Zn3SeS2 [Cc], holes / r²SCAN+SOC / peak τ-scaled power factor σS²/τ at room temperature under the constraint abs(S) ≥ 100 μV K⁻¹: 11 ×10¹⁰ W/(m K² s)